DFT results

Within r2SCAN meta-GGA, In$_{2}$ZnGeN$_{4}$ (I-42m) is found to have a C$_{v}$(50 K) of 27.2 J/(mol K), a C$_{v}$(100 K) of 66.4 J/(mol K), a C$_{v}$(200 K) of 117.6 J/(mol K), a C$_{v}$(298 K) of 148.8 J/(mol K), a C$_{v}$(600 K) of 183.2 J/(mol K) and a C$_{v}$(1000 K) of 193.6 J/(mol K).
CdCs$_{3}$Br$_{5}$ (I4/mcm) was studied in r2SCAN+rVV10, where its C$_{v}$(50 K) equals 157.5 J/(mol K), its C$_{v}$(100 K) equals 198.9 J/(mol K), its C$_{v}$(200 K) equals 216.9 J/(mol K), its C$_{v}$(298 K) equals 221.4 J/(mol K), its C$_{v}$(600 K) equals 223.2 J/(mol K) and its C$_{v}$(1000 K) equals 224.1 J/(mol K).
Ni$_{3}$Cs$_{2}$Se$_{4}$ (Fmmm) was studied in r2SCAN+rVV10, where its C$_{v}$(50 K) equals 86.4 J/(mol K), its C$_{v}$(100 K) equals 153.0 J/(mol K), its C$_{v}$(200 K) equals 199.8 J/(mol K), its C$_{v}$(298 K) equals 212.4 J/(mol K), its C$_{v}$(600 K) equals 221.4 J/(mol K) and its C$_{v}$(1000 K) equals 223.2 J/(mol K).
hcp Re (P63/mmc) was studied in r2SCAN meta-GGA, where its C$_{v}$(50 K) equals 8.7 J/(mol K), its C$_{v}$(100 K) equals 18.2 J/(mol K), its C$_{v}$(200 K) equals 22.9 J/(mol K), its C$_{v}$(298 K) equals 24.0 J/(mol K), its C$_{v}$(600 K) equals 24.7 J/(mol K) and its C$_{v}$(1000 K) equals 24.9 J/(mol K). In experiments on it, the heat capacity is 6.14 cal/(mol K) (hcp).
RbOH·H$_{2}$O (Cmc2$_{1}$) was studied in r2SCAN meta-GGA, where its C$_{v}$(50 K) equals 29.4 J/(mol K), its C$_{v}$(100 K) equals 50.4 J/(mol K), its C$_{v}$(200 K) equals 69.0 J/(mol K), its C$_{v}$(298 K) equals 81.6 J/(mol K), its C$_{v}$(600 K) equals 105.0 J/(mol K) and its C$_{v}$(1000 K) equals 121.8 J/(mol K).
Within r2SCAN+rVV10, SnMgCu$_{2}$Te$_{4}$ (P-42m) is found to have a C$_{v}$(50 K) of 86.4 J/(mol K), a C$_{v}$(100 K) of 147.2 J/(mol K), a C$_{v}$(200 K) of 182.4 J/(mol K), a C$_{v}$(298 K) of 191.2 J/(mol K), a C$_{v}$(600 K) of 197.6 J/(mol K) and a C$_{v}$(1000 K) of 198.4 J/(mol K).
Within r2SCAN+U, MnCs$_{2}$F$_{5}$ (P4/mmm) is found to have a C$_{v}$(50 K) of 65.6 J/(mol K), a C$_{v}$(100 K) of 112.8 J/(mol K), a C$_{v}$(200 K) of 158.4 J/(mol K), a C$_{v}$(298 K) of 176.8 J/(mol K), a C$_{v}$(600 K) of 192.8 J/(mol K) and a C$_{v}$(1000 K) of 196.8 J/(mol K).
Within r2SCAN+rVV10, iodosyl trifluoride (IOF$_{3}$) (P2$_{1}$2$_{1}$2$_{1}$) is found to have a C$_{v}$(50 K) of 29.0 J/(mol K), a C$_{v}$(100 K) of 55.5 J/(mol K), a C$_{v}$(200 K) of 86.0 J/(mol K), a C$_{v}$(298 K) of 101.5 J/(mol K), a C$_{v}$(600 K) of 117.5 J/(mol K) and a C$_{v}$(1000 K) of 122.0 J/(mol K).
Within r2SCAN+rVV10, HgZnSe2 (Cm) is found to have a C$_{v}$(50 K) of 43.2 J/(mol K), a C$_{v}$(100 K) of 73.2 J/(mol K), a C$_{v}$(200 K) of 91.6 J/(mol K), a C$_{v}$(298 K) of 96.0 J/(mol K), a C$_{v}$(600 K) of 98.8 J/(mol K) and a C$_{v}$(1000 K) of 99.6 J/(mol K).
Within r2SCAN meta-GGA, InCuSeS (I2$_{1}$2$_{1}$2$_{1}$) is found to have a C$_{v}$(50 K) of 35.2 J/(mol K), a C$_{v}$(100 K) of 64.4 J/(mol K), a C$_{v}$(200 K) of 87.2 J/(mol K), a C$_{v}$(298 K) of 93.6 J/(mol K), a C$_{v}$(600 K) of 98.0 J/(mol K) and a C$_{v}$(1000 K) of 99.2 J/(mol K).
Nd3CuGeS7 (P63) was studied in r2SCAN meta-GGA, where its C$_{v}$(50 K) equals 74 J/(mol K), its C$_{v}$(100 K) equals 166 J/(mol K), its C$_{v}$(200 K) equals 247 J/(mol K), its C$_{v}$(298 K) equals 272 J/(mol K), its C$_{v}$(600 K) equals 293 J/(mol K) and its C$_{v}$(1000 K) equals 296 J/(mol K).
Within r2SCAN+U, Fe$_{2}$VP$_{3}$O$_{12}$ (C2/c) is found to have a C$_{v}$(50 K) of 38 J/(mol K), a C$_{v}$(100 K) of 112 J/(mol K), a C$_{v}$(200 K) of 225 J/(mol K), a C$_{v}$(298 K) of 293 J/(mol K), a C$_{v}$(600 K) of 389 J/(mol K) and a C$_{v}$(1000 K) of 425 J/(mol K).
CoCrWO6 (P42nm) was studied in r2SCAN+U, where its C$_{v}$(50 K) equals 12.6 J/(mol K), its C$_{v}$(100 K) equals 47.7 J/(mol K), its C$_{v}$(200 K) equals 117.0 J/(mol K), its C$_{v}$(298 K) equals 158.4 J/(mol K), its C$_{v}$(600 K) equals 203.4 J/(mol K) and its C$_{v}$(1000 K) equals 216.0 J/(mol K).
RePbO$_{4}$Cl (Pmn2$_{1}$) was studied in r2SCAN meta-GGA, where its C$_{v}$(50 K) equals 56.0 J/(mol K), its C$_{v}$(100 K) equals 90.3 J/(mol K), its C$_{v}$(200 K) equals 122.5 J/(mol K), its C$_{v}$(298 K) equals 138.6 J/(mol K), its C$_{v}$(600 K) equals 161.0 J/(mol K) and its C$_{v}$(1000 K) equals 168.7 J/(mol K).
In3GaO6 (Ia-3) was studied in r2SCAN meta-GGA, where its C$_{v}$(50 K) equals 27 J/(mol K), its C$_{v}$(100 K) equals 78 J/(mol K), its C$_{v}$(200 K) equals 156 J/(mol K), its C$_{v}$(298 K) equals 196 J/(mol K), its C$_{v}$(600 K) equals 234 J/(mol K) and its C$_{v}$(1000 K) equals 243 J/(mol K).
BiMn2O2(PO4) (Pnma) was studied in r2SCAN+U, where its C$_{v}$(50 K) equals 41 J/(mol K), its C$_{v}$(100 K) equals 89 J/(mol K), its C$_{v}$(200 K) equals 151 J/(mol K), its C$_{v}$(298 K) equals 185 J/(mol K), its C$_{v}$(600 K) equals 226 J/(mol K) and its C$_{v}$(1000 K) equals 240 J/(mol K).